Calculated properties

CaFe2O4 (space group Cmcm)
functional: r²SCAN+U
magnetic moment: 0.0 μB/atom

(111)-oriented Ga₂InLi surface (space group P4/mmm, tetragonal)
functional: r²SCAN
surface energy: 0.5 J/m2

scandium monosilicide (ScSi) (space group Pnma, orthorhombic)
functional: r²SCAN
mean energy of a set of vacancies: 2.13 eV

CuMg14VO16 (space group Pmmm)
functional: r²SCAN+U
mean Bader charge (Cu): 0.88 e
mean Bader charge (Mg): 1.74 e
mean Bader charge (V): 1.71 e
mean Bader charge (O): -1.69 e